compound  space group  functional  remark  result
Co<sub>2</sub>NiIn  P4/mmm  GGA-PBEsol  another spin order may be lower  net magnetic moment 2.97 μB per formula unit
GaHf<sub>2</sub>GeTe<sub>2</sub>  P-4m2  r²SCAN  -  magnetic moment per formula unit 0.00 μB
CsCuZrS3  Cmcm  r2SCAN+rVV10  -  total magnetic moment 0.00 μB per formula unit
TiNi<sub>5</sub>Ge  I4/mmm  r²SCAN  -  total magnetic moment 0.00 μB/formula unit
InMo<sub>3</sub>Te<sub>3</sub>  P6<sub>3</sub>/m  r²SCAN  -  M<sub>tot</sub> 0.00 μB per formula unit
K2RuF6  P-3m1, trigonal  r²SCAN  other calculations of this phase find no net moment  total magnetic moment 2.00 μB per formula unit
Y<sub>2</sub>GeI<sub>2</sub>  R-3m  r2SCAN+D4  -  total spin moment 0.00 μB per formula unit
hafnium diarsenide  P4/nmm  r²SCAN  -  M<sub>tot</sub> 0.00 μB per formula unit
MnRhAl<sub>2</sub>  I4/mmm  r²SCAN  -  total spin moment per formula unit 0.00 μB
Ag<sub>2</sub>Cu<sub>3</sub>O<sub>6</sub>  P-1  HSE  -  total spin moment per formula unit 1.00 μB
manganese aluminum  Pm-3m  LDA  another spin order may be lower  total magnetic moment 1.73 μB per formula unit
AgCu<sub>2</sub>PTe<sub>4</sub>  I-42m  r2SCAN+rVV10  -  total spin moment 0.00 μB/formula unit
Co<sub>10</sub>Pd<sub>5</sub>Ni  Pm  GGA-PBEsol  another spin order may be lower  net moment 20.32 μB/formula unit
RuMnS<sub>4</sub>  Cmmm  r²SCAN  not the ground state  M<sub>tot</sub> 2.58 μB per formula unit
La<sub>5</sub>Au<sub>2</sub>Bi  I4/mcm  r²SCAN  -  magnetic moment 1.1 μB per formula unit
CrCoO<sub>3</sub>  R3c  GGA-PBE  not the ground state  total magnetic moment 0.00 μB per formula unit